Calculated properties

| Compound | Symmetry | Method | Result |
|---|---|---|---|
| Ti2TaCo3 | Cm | PBEsol | unit cell volume 315.2 Å³; number of atoms in the cell 24 |
| K5Pa3Se8 | R-3m | r2SCAN+rVV10 | volume of the conventional unit cell (hexagonal axes) 1471 Å³; number of atoms in the cell 48; volume per atom 30.65 Å³ |
| Mg6Pd2Ga | P-3m1, no. 164 | PBEsol | unit-cell volume (9 atoms) 160.8 Å³; volume per atom 17.86 Å³ |
| SnPtS3Te | Pm, no. 6 | rVV10 | volume of the unit cell 141.9 Å³; number of atoms in the cell 6; volume per atom 23.66 Å³ |
| C18H16N2O4 | P-1, no. 2 | r2SCAN+rVV10 | unit cell volume 365.6 Å³; number of atoms in the cell 40 |
| Cd3PbTe4 | P-43m, no. 215 | PBEsol+D3(BJ) | cell volume 288.1 Å³; number of atoms in the cell 8 |
| Li2RaSnSe4 | I-42m | mBEEF | conventional cell volume 455.4 Å³; number of atoms in the cell 16 |
| Ti3P2Se | P6_3/mmc, no. 194 | r2SCAN | volume of the conventional unit cell 197.0 Å³; number of atoms in the cell 12 |